## YPSe3S (P-1, no. 2)
r2SCAN+rVV10 results
calculated volume deformation potential of the minimum direct band gap: 2.82 eV
bulk modulus B: 18.2 GPa

## CrGe2F6 (C2/c, no. 15)
r2SCAN+U+rVV10 results
calculated volume deformation potential of the minimum direct band gap: -4.34 eV
slope of ln(magnetic moment) vs. ln(volume): -0.03
bulk modulus B: 9.5 GPa